- hexagonal Sr2Pd6P3 [P-62m, #189]: r²SCAN reflectance (450 nm) 50 %, reflectance (550 nm) 51 %, reflectance (633 nm) 50 %, reflectance (650 nm) 51 %
- CaAuGa2 [Cmcm]: r²SCAN reflectance (450 nm) 58 %, reflectance (550 nm) 55 %, reflectance (633 nm) 55 %, reflectance (650 nm) 55 %
- orthorhombic Sr4Pd3Pt [Pmm2, #25]: r²SCAN reflectance (450 nm) 44 %, reflectance (550 nm) 42 %, reflectance (633 nm) 44 %, reflectance (650 nm) 46 %
- tetragonal Zr2Pd9Sb [P4/mmm, #123]: r²SCAN reflectance (450 nm) 63 %, reflectance (550 nm) 62 %, reflectance (633 nm) 56 %, reflectance (650 nm) 56 %
- monoclinic Ba2GaSnN [P21/m, #11]: r2SCAN+rVV10 reflectance (450 nm) 34 %, reflectance (550 nm) 38 %, reflectance (633 nm) 35 %, reflectance (650 nm) 36 %
- Au4Ga2Bi3 [C2/m]: r²SCAN reflectance (450 nm) 74 %, reflectance (550 nm) 74 %, reflectance (633 nm) 74 %, reflectance (650 nm) 74 %
- tetragonal CaLaPd5Si2 [P4/mmm, #123]: r²SCAN reflectance (450 nm) 59 %, reflectance (550 nm) 52 %, reflectance (633 nm) 57 %, reflectance (650 nm) 57 %
- rhombohedral YCu2Al [R-3m, #166]: r²SCAN reflectance (450 nm) 45 %, reflectance (550 nm) 57 %, reflectance (633 nm) 59 %, reflectance (650 nm) 60 %
- HfTa8Nb2 [C2/m]: r²SCAN reflectance (450 nm) 43 %, reflectance (550 nm) 39 %, reflectance (633 nm) 58 %, reflectance (650 nm) 63 %
- tetragonal NpAm4O10 [I4/mmm, #139]: r²SCAN reflectance (450 nm) 11 %, reflectance (550 nm) 8 %, reflectance (633 nm) 8 %, reflectance (650 nm) 13 %
- tetragonal LaPdGaGe2 [I-4m2, #119]: r²SCAN reflectance (450 nm) 56 %, reflectance (550 nm) 57 %, reflectance (633 nm) 55 %, reflectance (650 nm) 55 %
- monoclinic K2Tl2Te2S [C2/m, #12]: r2SCAN+rVV10 reflectance (450 nm) 25 %, reflectance (550 nm) 33 %, reflectance (633 nm) 49 %, reflectance (650 nm) 49 %